DFT results

| Compound | Symmetry | Theory | Remark | Result |
|---|---|---|---|---|
| Rb2AgO(NO3) | Pca2_1, no. 29 | DFT-r2SCAN | - | net moment 0.00 μB per formula unit |
| Th7Rh3 | P63mc | AM05 | - | net magnetic moment 0.00 μB per formula unit |
| trirutile-type NiSb2O6 | - | HISS | other calculations of this phase find no net moment | magnetic moment 2.00 μB per formula unit |
| Cs2NaCaF5 | Imma, no. 74 | DFT-r2SCAN | - | magnetic moment 0.00 μB per formula unit |